According to DFT-r2SCAN, a neutral tungsten antisite on the zinc site in W₂Rh₃Zn [P4/mmm, #123] (24-atom cell, from the pure elements) (remark: doubtful) has an E_form of 1.29 eV.

At the r2SCAN+rVV10 level, a neutral lanthanum antisite on the potassium site in KLaTi₂O₆ [Imm2, #44] (40-atom cell, from the pure elements) (remark: doubtful) shows an E_form of -3.62 eV.

According to r2SCAN+rVV10, a neutral vacant phosphorus site in CuIn₂PSe₂ [I4̄m2, #119] (P-rich) has an E_form of 2.02 eV.

At the DFT-PBEsol level, a neutral vacant copper site (site 1 of 3) in YZr₂Cu₉ [R3̄m, #166] (36-atom cell, from the pure elements) shows an E_form of 1.95 eV.